Calculated properties

tetragonal TiV₂Mn₃ in No. 123 by r²SCAN → plasma energy 4.10 eV, vF,rms 4.06 ×10⁵ m/s, ρ0 × λ 12.9 ×10⁻¹⁶ Ω m², lowest plasma frequency ωp 3.88 eV, largest principal plasma frequency 4.21 eV, resistivity–mean free path product along the best axis 12.0 ×10⁻¹⁶ Ω m²
ZrSi–Si (110) interface, with Mo segregation by r2SCAN with HSE06 band edges (remark: this method failed its lab check) → φBn 0.39 eV, φBp 0.73 eV
orthorhombic Mg₅VRh₆ in No. 65 by r²SCAN → interband imaginary permittivity ε″ at 0.5 eV 67, interband imaginary permittivity ε″ at 0.75 eV 39, interband imaginary permittivity ε″ at 1 eV 25, interband imaginary permittivity ε″ at 1.25 eV 24, interband imaginary permittivity ε″ at 1.5 eV 26, interband imaginary permittivity ε″ at 2 eV 27
tetragonal NbPd₆Au in No. 123 by r²SCAN → V/N 15.4 Å³/atom
monoclinic Na₂Fe₃F₈ in No. 12 by r2SCAN+U → theoretical band gap 2.51 eV
rhombohedral In₃ClF₂ in No. 146 by an optimally tuned hybrid with spin-orbit coupling → theoretical band gap 2.55 eV
orthorhombic TbPt₂Si in No. 62, (010) surface, Pt-terminated, with TbSi beneath by r²SCAN → out-of-plane displacement of outer platinum atoms (positive away from the slab centre) -0.20 Å
Y₃Cd on amorphous ZrO₂ by r²SCAN (remark: a learned potential made the glass; this method failed a lab check: effective work function on HfO₂) → Φm,eff 3.620 eV
hexagonal WSi2 in P6222, P on Si's site by HSE (remark: further charges may be stable) → E(0/1+) - E_VBM 0.44 eV, E_CBM - E(0/1+) 0.00 eV
orthorhombic TiRu₇O₁₆ in No. 71 by r²SCAN → bulk modulus B0 261 GPa
ML SnS/TiS₂ by r2SCAN+rVV10 with HSE06 band edges (remark: this method failed a lab check: a barrier's change between two contacts, against spectra) → φBn 1.91 eV, φBp 0.230 eV
orthorhombic IrPdB in No. 43 by r²SCAN → room-temperature resistivity 37.0 micro-ohm cm